Calculated properties

xenotime-type scandium(III) phosphate by r2SCAN+rVV10 -> total magnetic moment per formula unit 0.00 μB
Sc2HfSe4 (space group C2/m) by r2SCAN+rVV10 -> total magnetic moment per formula unit 0.00 μB
TiMnIrZn (space group F-43m) by PBEsol+SOC -> total magnetic moment per formula unit 2.32 μB
Li2ZnSiS4 (space group #82) by r2SCAN+rVV10 -> total magnetic moment per formula unit 0.00 μB
Nb-W compound Nb4W5 (space group #229) by DFT (r2SCAN) -> total magnetic moment per formula unit 0.00 μB
sodium lithium tin telluride NaLiSnTe2 (space group #129) by r2SCAN+rVV10 -> total magnetic moment per formula unit 0.00 μB
USi2 (uranium disilicide) (space group #141) by OFR2 (remark: in its own antiferromagnetic order) -> total magnetic moment per formula unit 0.00 μB
mercury zinc beryllium selenide HgZnBe2Se4 (space group #121) by r2SCAN+rVV10 -> total magnetic moment per formula unit 0.00 μB
cobalt palladium oxide CoPdO4 (space group #13) by r2SCAN+U -> total magnetic moment per formula unit 1.00 μB
Mn3SO6 (space group R3) by PBE+U (remark: other calculations of this phase find no net moment) -> total magnetic moment per formula unit 5.0 μB
haydeeite (Cu3Mg(OH)6Cl2) by r2SCAN+U (remark: the magnetic order is undecided) -> total magnetic moment per formula unit 3.00 μB
actinium bismuth iodide AcBiI (space group #63) by r2SCAN+rVV10 -> total magnetic moment per formula unit 0.00 μB
Ti3InN (space group Pm-3m) by r2SCAN+rVV10 -> total magnetic moment per formula unit 0.00 μB
La-Mn-In compound LaMnIn5 (space group #123) by DFT-LDA (remark: other calculations of this phase find no net moment) -> total magnetic moment per formula unit 2.55 μB
Ca2BN5 (space group R-3m) by DFT (PBE) -> total magnetic moment per formula unit 0.00 μB
bismuth palladium telluride BiPdTe (space group #156) by vdW-DF-cx -> total magnetic moment per formula unit 0.00 μB